DFT results

a-SiLaZrO$_x$N$_y$ (Si:La:Zr = 67:20:13, O:N = 65:35) by DFT-r2SCAN (remark: a learned potential made the glass) -> static dielectric constant 12.5
Sr3AuN (space group Pm-3m) by r2SCAN+rVV10 -> reflectance (450 nm) 21 %, reflectance (550 nm) 18 %, reflectance (633 nm) 22 %, reflectance (650 nm) 21 %
RbZrVF7 (space group Cmcm) by DFT-HSE06 -> sizes of the largest moments within atomic spheres (V) 2.28 μB
Ca$_3$MgCu$_3$ (space group P2$_1$/m, #11) by DFT-r2SCAN -> volume 25.0 Å³/atom
Pt (space group Fm-3m) by N12 -> density of states within about 0.2 eV of the Fermi level 1.895 states/eV per atom, mean Fermi velocity 4.024 10⁵ m/s
CrP$_2$Se$_6$ (space group R3, #146) by sX-LDA -> calculated band gap 0.00 eV
Th2Se5 (space group Pbcn), Ta on Th's site by r2SCAN, against HSE06's band edges -> defect's donor level, below the conduction-band bottom 1.06 eV, defect's acceptor level, above the valence-band top 0.77 eV, defect's deepest level, from the nearer band edge 0.58 eV
DyPt2Ge2 (space group P4/nmm) by DFT-r2SCAN (remark: has imaginary modes) -> most imaginary phonon frequency -40 cm-1, highest phonon frequency 263 cm-1
ScTeSe (space group P-1, #2), temperature: 600, bands: hse06, carriers: electrons, doping: 19 by r2SCAN's bands fitted to HSE06's (with spin-orbit coupling) -> band gap of the bands used, in HSE06 with spin-orbit coupling 0.65 eV
K$_6$CdO$_4$ (space group P6$_3$mc, #186) by DFT-r2SCAN (remark: signs depend on the cell's orientation) -> piezoelectric stress coefficient (e15) 0.10 C/m², piezoelectric stress coefficient (e31) 0.10 C/m², piezoelectric stress coefficient (e33) -0.24 C/m²
PtAgCu (space group P3m1, #156) by DFT-HSE06 -> calculated band gap 0.00 eV
BaHg2O2Cl2 (space group P4/mbm) by DFT-r2SCAN -> elastic constant (C11) 56.7 GPa, elastic constant (C12) 50.3 GPa, elastic constant (C13) 39.9 GPa, elastic constant (C33) 64.3 GPa, elastic constant (C44) 23.9 GPa, elastic constant (C66) 24.6 GPa
3C-SiC(110)/NbIr$_3$ interface by DFT-r2SCAN -> interface energy 1.99 J/m²
ScPd$_5$Au$_2$ (space group Pbam, #55) by DFT-r2SCAN -> elastic constant (C11) 265 GPa, elastic constant (C12) 97.4 GPa, elastic constant (C13) 136 GPa, elastic constant (C22) 261 GPa, elastic constant (C23) 143 GPa, elastic constant (C33) 215 GPa
β-Al0.25In0.25Ga1.5O3/β-Al0.5In0.5GaO3 on β-Al0.25In0.25Ga1.5O3(010) by a dielectric-dependent hybrid + spin-orbit coupling (remark: this method failed a lab check: barrier for holes) -> hole barrier from the first layer into the second -0.179 eV
Ba$_2$Sr$_4$Al$_3$Sb$_3$O$_{18}$ (space group P-3m1, #164) by DFT-r2SCAN -> bulk modulus 173 GPa
Cs$_4$PoSe (space group P4/mmm, #123) by r2SCAN+rVV10 -> electrons per atom (filled shells, Cs 5p) 6.0, band centre from the valence band top (filled shells, Cs 5p) -8.63 eV, electrons per atom (filled shells, Po 6p) 5.3, band centre from the valence band top (filled shells, Po 6p) -0.28 eV, electrons per atom (filled shells, Se 4p) 5.4, band centre from the valence band top (filled shells, Se 4p) -0.37 eV
Ge–In$_x$Ga$_{1-x}$P (x = 0.75) heterointerface on In$_{0.75}$Ga$_{0.25}$P(110) by HSE06 + spin-orbit coupling -> hole barrier from the first layer into the second 1.034 eV, calculated first layer's gap 0.281 eV, calculated second layer's gap 1.564 eV
tetragonal NbAs(001) on a cubic ErAuSn(100) substrate by r2SCAN+rVV10 -> shortest distance across 2.84 Å
CsCl-type LaMg by optB86b-vdW -> formation energy -0.10 eV/atom [observed: formation enthalpy -24.3 kJ/mol (298 K)]
MnNi$_2$Zn$_2$ (space group C2/m, #12) by DFT-r2SCAN -> site moments (Mn) 3.62 μB, site moments (Ni) 0.36 μB, site moments (Zn) -0.03 μB
Sc$_3$AgGa (space group Cmcm, #63) by DFT-r2SCAN -> bulk modulus 78 GPa
ScSb$_3$STe$_5$ (space group R3m, #160) by rVV10 -> volume 31.4 Å³/atom
Sc$_2$In$_3$Ga$_3$N$_8$ (space group P3m1, #156) by DFT-PBEsol (remark: doubtful) -> static dielectric constant 13.1
La$_2$Ir$_4$CuSi$_3$ (space group P-4m2, #115), neutral vacant silicon site (Va$_\text{Si}$) (4-fold site), periodic cell with 30 atoms by HSEsol -> density of states within about 0.4 eV of the Fermi level 0.326 states/eV per atom
ZnSiN$_2$ (space group R-3m, #166) by WC -> electron effective mass 0.43 m_e
As8Te3 (space group R-3m), -4.5% biaxial strain in the (0001) plane by optB88-vdW -> density of states within about 0.4 eV of the Fermi level 0.277 states/eV per atom
Ti4Si3Ge (space group C2/m) by DFT-r2SCAN -> lattice constant a 11.22 Å, lattice constant b 7.603 Å, lattice constant c 2.811 Å, density 4.889 g/cm³, mean distance to the nearest neighbour 2.611 Å, β of the conventional cell 99.16 °
a-In–Ga–Zn–O (14.3 at.% In, 14.3 at.% Ga, 14.3 at.% Zn and 57.1 at.% O), substitutional tantalum impurity at the indium site (Ta$_\text{In}$), site average by DFT-r2SCAN (remark: the same calculation in HSE06 failed its lab check; a learned potential made the glass; only 1 of 6 sites gave a value) -> transition level above valence band (+2/+1) 1.93 eV, transition level above valence band (+1/0) 1.82 eV
TaPd$_2$Au$_2$ (space group C2/m, #12) by DFT-r2SCAN -> plasma frequency 3.69 eV, rms Fermi velocity 5.21 ×10⁵ m/s, resistivity times mean free path 19.9 ×10⁻¹⁶ Ω m², lowest plasma frequency 3.32 eV, highest plasma frequency 4.08 eV, resistivity times mean free path along best axis 16.6 ×10⁻¹⁶ Ω m²
Ba$_3$Hf$_2$ZrO$_9$ (space group P-3m1, #164) by r2SCAN+rVV10 -> volume 14.5 Å³/atom
Ta3NbV8 (space group P3m1) by DFT-r2SCAN -> shear modulus 54.6 GPa, Young's modulus 151 GPa, Poisson ratio 0.38, density 9.66 g/cm³, hydrostatic bulk modulus 207 GPa, universal anisotropy index 0.09